Q: What does r2SCAN+U and PBEsol+U give for CoSnO3 in R3c (remark: signs depend on the cell's orientation)?
A: The piezoelectric stress coefficient e15 is 0.11 C/m2, the piezoelectric stress coefficient e22 is 0.07 C/m2, the piezoelectric stress coefficient e31 is -0.31 C/m2 and the piezoelectric stress coefficient e33 is -0.45 C/m2.

Task: estimate the r2SCAN result for WO3 in P2_12_12_1, orthorhombic (remark: signs depend on the cell's orientation).
Answer: piezoelectric stress coefficient e14 0.33 C/m2, piezoelectric stress coefficient e25 -0.20 C/m2 and piezoelectric stress coefficient e36 0.06 C/m2

Task: estimate the r2SCAN result for Ba5HfN4F2 in Amm2, orthorhombic (remark: signs depend on the cell's orientation).
Answer: piezoelectric stress coefficient e15 0.27 C/m2, piezoelectric stress coefficient e24 -0.60 C/m2, piezoelectric stress coefficient e31 0.30 C/m2, piezoelectric stress coefficient e32 -0.49 C/m2 and piezoelectric stress coefficient e33 -0.49 C/m2

Q: What does r2SCAN give for Sr2BiVO6 in Cmc21 (remark: signs depend on the cell's orientation)?
A: The piezoelectric stress coefficient e15 is -0.05 C/m2, the piezoelectric stress coefficient e24 is -0.17 C/m2, the piezoelectric stress coefficient e31 is 0.13 C/m2, the piezoelectric stress coefficient e32 is 0.32 C/m2 and the piezoelectric stress coefficient e33 is 0.21 C/m2.

Task: estimate the r2SCAN result for Cu3TeS3Cl in R3m, rhombohedral (remark: signs depend on the cell's orientation).
Answer: piezoelectric stress coefficient e15 0.12 C/m2, piezoelectric stress coefficient e22 0.08 C/m2, piezoelectric stress coefficient e31 0.04 C/m2 and piezoelectric stress coefficient e33 0.14 C/m2

Q: What does r2SCAN give for WZ AlAs (remark: signs depend on the cell's orientation)?
A: The piezoelectric stress coefficient e15 is -0.01 C/m2, the piezoelectric stress coefficient e31 is -0.01 C/m2 and the piezoelectric stress coefficient e33 is -0.01 C/m2.

Task: estimate the r2SCAN+rVV10 and r2SCAN result for Sr2B2S5 in P1, triclinic (remark: signs depend on the cell's orientation).
Answer: piezoelectric stress coefficient e31 0.08 C/m2, piezoelectric stress coefficient e32 -0.13 C/m2, piezoelectric stress coefficient e33 -0.10 C/m2, piezoelectric stress coefficient e34 0.02 C/m2, piezoelectric stress coefficient e35 -0.02 C/m2 and piezoelectric stress coefficient e36 -0.07 C/m2

Q: What does r2SCAN+rVV10 and r2SCAN give for CaAg2SnSe4 in I222, orthorhombic (remark: signs depend on the cell's orientation)?
A: The piezoelectric stress coefficient e14 is -0.40 C/m2, the piezoelectric stress coefficient e25 is -0.13 C/m2 and the piezoelectric stress coefficient e36 is -0.80 C/m2.